r2SCAN predicts that the rubidium copper zinc fluoride Rb4CuZn3F12 in I4/mmm, no. 139 has a volume of 13.9 Å3/atom. r2SCAN+U predicts that As2 Ca1 Fe1 O7 in P21/c, no. 14 has a G of 33 GPa and a Young's modulus of 85 GPa. r2SCAN gives intermetallic BaIn2 in Imma, no. 74 (remark: without LO-TO splitting) a top zone-centre optical mode of 137 1/cm. PBE0 predicts that a vacancy of Ca next to interstitial F in CaF2 in Fm-3m (remark: the host may rearrange around v_Ca–F_i(+1)) has a (0/+1) charge transition level above the VBM of 1.26 eV. r2SCAN gives the rhodium indium carbide Rh6In2C in Fm-3m, no. 225 a mean Rh Bader volume of 15.4 Å3, a mean In Bader volume of 14.0 Å3 and a mean C Bader volume of 6.8 Å3. r2SCAN+rVV10 gives C12H8Hg2I4N6 in P-1, no. 2 a hydrogen 1s occupation number per atom of 0.7, an occupied H 1s band center relative to the valence band maximum of -6.41 eV, an iodine 5p occupation number per atom of 5.5 and an occupied I 5p band center relative to the valence band maximum of -1.13 eV. r2SCAN + spin-orbit coupling gives intermetallic Sc4Co2CuZn in R-3m, no. 166 a spin contribution to the magnetization of 0.08 T. HSE06 gives Sn4H8N2S2 in C2/c (+2% biaxial strain in the (001) plane, other dimensions held) a calculated Eg (direct) of 2.906 eV.